We ran r2SCAN+rVV10 on monoclinic InTeS (space group P21/c) and found that its ΔEf is -0.5 eV/atom.

We ran PBEsol + spin-orbit coupling on TiNiIr (space group P63/mmc) and found that its λep is 0.33, its share of the total EPC constant due to the three lowest-frequency phonon branches is 21 %, its superconducting Tc is 0.00 K, its Tc^aniso is 0.00 K, its electronic heat capacity coefficient renormalised by electron-phonon coupling is 5.9 mJ/(K² mol of formula units) and its D(EF) including both spins is 0.63 per eV per atom.

We ran r2SCAN+rVV10 on Y6AuTe3S2 (space group C2/m) and found that its Te 5p electron count per atom (filled states) is 4.5, its occupied Te 5p band center relative to the Fermi level is -4.18 eV, its S 3p electron count per atom (filled states) is 4.7 and its occupied S 3p band center relative to the Fermi level is -5.29 eV.

When tetragonal NiCu3Zr12 (space group I4/mmm) is calculated with PBEsol, the C33 is 147.0 GPa, the C44 is 61.02 GPa, the νH is 0.328, the longitudinal wave speed cL in a polycrystal is 4.906 km/s, the transverse elastic wave velocity in the polycrystal is 2.482 km/s and the θD from elastic constants is 308.4 K.

When the (0001) facet of hexagonal CdCuPr (space group P-62m) (outermost layer Pr3Cu, subsurface Cu2Cd3) is calculated with r²SCAN, the E_vac − EF is 2.9 eV.

When triclinic ZnCu3La7SrO16 (space group P1) is calculated with r²SCAN, the energy above the ground-state hull is 25 meV/atom, the cohesive energy Ec is 5.95 eV/atom and the D_calc is 6.89 g/cm^3.

We ran HSE06 on TlNdSe2 (space group R-3m) and found that its high-frequency dielectric constant is 7.24, its index of refraction is 2.69, its optical birefringence is 0.064, its R (below Eg) is 0.210 and its high-frequency polarizability α∞ is 19.6 Å³ per formula unit.

We ran r2SCAN+rVV10 on orthorhombic TaCuFr2S4 (space group Fddd) and found that its ΔEf is -1.3 eV/atom.

When orthorhombic GaInGe2Te (space group Imma) is calculated with r2SCAN+rVV10, the ΔEf is -0.1 eV/atom.

When the (210) surface of YZrRu2 (space group P4/mmm) is calculated with r²SCAN, the E_surf is 2.1 J m-2.

When orthorhombic PtNiCo (space group Ama2) is calculated with r²SCAN, the D_calc is 13.99 g/cm^3, the decomposition energy (negative if stable) is 48 meV/atom, the cohesive energy Ec is 5.09 eV/atom and the N(EF) is 0.87 per eV per atom.

When rhombohedral GaInMnS4 (space group R3m) (at 300 K) is calculated with r2SCAN+rVV10, the cubic force at classical thermal amplitudes (% of harmonic) is 21, the % of heat-carrying phonon scattering from 4ph processes is 12 and the percent of lattice heat conduction due to interband phonon tunneling is 2.

When a self-trapped electron in CuCdAlTe3 (space group Cm) is calculated with r2SCAN+rVV10 (remark: no self-trapped carrier was found), the E_trap is 0.00 eV.

We ran r²SCAN on monoclinic Bi2Sc4AsSe (space group P2/m) and found that its ΔEf is -1.3 eV/atom.

We ran r2SCAN+D3 on amorphous As26Se55.5S18.5 (remark: a learned potential made the glass) and found that its E_form is 0.0158 eV/atom.

We ran r2SCAN+U on 9R-BaMnO3 (space group R-3m) and found that its compression modulus is 118 GPa.